{"compound": "ZrRu₃", "space_group": "Pm3̄m, no. 221", "method": "DFT-PBEsol", "bulk modulus [GPa]": 249}
{"compound": "B1 lead(II) telluride", "experiment": "bulk modulus 39.8 GPa", "method": "DFT-PBEsol", "bulk modulus [GPa]": 45}